Simulation summary

Tl₂MnVCl₆ (Fm3̄m, #225) | r2SCAN+U+rVV10 | density 4.93 g/cm³ | energy above competing phases 26 meV/atom
ZnPt(CN)₄ (Cccm, #66) | DFT (r2SCAN) | density 3.34 g/cm³ | energy above competing phases 242 meV/atom | cohesive energy 5.57 eV/atom
La₂Os₂I (P6₃/mmc, #194) | r2SCAN+rVV10 | density 9.09 g/cm³ | energy above competing phases -40 meV/atom | cohesive energy 6.08 eV/atom | states at Fermi level 1.16 per eV per atom
Ac₄O₅Te (I4̄m2, #119) | DFT (r2SCAN) | density 8.16 g/cm³ | energy above competing phases 61 meV/atom | cohesive energy 6.43 eV/atom
HBO2 (P212121) | DFT (PBE) | density 2.47 g/cm³ | energy above competing phases 59 meV/atom | cohesive energy 5.54 eV/atom [measured: HBO2 (I, cubic, P-43n): density 2.486 g/cm³]
K₂Li₇Au (Amm2, #38) | DFT (r2SCAN) | density 1.85 g/cm³ | energy above competing phases 54 meV/atom | cohesive energy 1.72 eV/atom | states at Fermi level 0.41 per eV per atom
Ag₅Mn₄O₁₀ (P1, #1) | r2SCAN+U | density 6.75 g/cm³
Li₆B₅ (P6̄m2, #187) | DFT (PBE) | density 1.46 g/cm³ | energy above competing phases 4 meV/atom | cohesive energy 3.90 eV/atom | states at Fermi level 0.11 per eV per atom
SrCuN (Pnma, #62) | DFT (r2SCAN) | density 5.15 g/cm³ | energy above competing phases -45 meV/atom | cohesive energy 4.04 eV/atom
Na₃TlCeO₅ (C2/m, #12) | DFT (r2SCAN) | density 5.95 g/cm³ | energy above competing phases 28 meV/atom | cohesive energy 4.41 eV/atom
Hf3NbC4 (Pm-3m) | DFT (PBEsol) | density 11.81 g/cm³ | mean distance to the nearest neighbour 2.282 Å | lattice constant a 4.565 Å | mean distance from Hf to its 6 nearest neighbours 2.282 Å | mean distance from Nb to its 6 nearest neighbours 2.282 Å
In2Ti4N5 (P-3m1) | DFT (r2SCAN) | density 5.99 g/cm³ | cohesive energy 5.71 eV/atom | states at Fermi level 0.281 per eV per atom
TaCoOs (P6₃/mmc, #194) | DFT (r2SCAN) | density 17.29 g/cm³ | cohesive energy 7.16 eV/atom | states at Fermi level 0.44 per eV per atom
ReIn₃P₂ (P6̄m2, #187) | r2SCAN+rVV10 | density 7.85 g/cm³ | energy above competing phases 80 meV/atom | cohesive energy 4.02 eV/atom | states at Fermi level 0.30 per eV per atom
Hf2Ti3Nb3Ge2 (I-4m2) | DFT (r2SCAN) | density 8.64 g/cm³ | energy above competing phases 65 meV/atom | cohesive energy 5.77 eV/atom | states at Fermi level 0.76 per eV per atom
NaLuF₄ (R3̄m, #166) | DFT (r2SCAN) | density 5.71 g/cm³ | cohesive energy 5.38 eV/atom
MgNiB (Pnma, #62) | DFT (r2SCAN) | density 4.70 g/cm³ | energy above competing phases 146 meV/atom | cohesive energy 4.33 eV/atom | states at Fermi level 0.33 per eV per atom
ScNiZnAl (F4̄3m, #216) | DFT (r2SCAN) | density 5.56 g/cm³ | energy above competing phases 63 meV/atom | cohesive energy 3.94 eV/atom | states at Fermi level 0.44 per eV per atom
BaBiO₂Cl (Cmmm, #65) | r2SCAN+rVV10 | density 6.26 g/cm³ | energy above competing phases 44 meV/atom | cohesive energy 4.62 eV/atom
NaFe(SeO₄)₂ (C2/m, #12) | DFT (PBE) | density 3.50 g/cm³ | cohesive energy 3.95 eV/atom
La₂FeAlO₆ (R3̄, #148) | r2SCAN+U | density 6.55 g/cm³
LaRu₂ (P6/mmm, #191) | DFT (r2SCAN) | density 8.294 g/cm³ | mean distance to the nearest neighbour 2.702 Å | lattice constant a 4.151 Å | lattice constant c 4.576 Å | mean distance from the Ru site to its 3 nearest neighbours 2.397 Å
LiZnGa₉TeO₁₈ (P3, #143) | DFT (r2SCAN) | density 6.31 g/cm³ | energy above competing phases 58 meV/atom | cohesive energy 4.65 eV/atom
EuPb (P4/mmm, #123) | r2SCAN+rVV10 | density 9.80 g/cm³ | cohesive energy 3.48 eV/atom | states at Fermi level 0.43 per eV per atom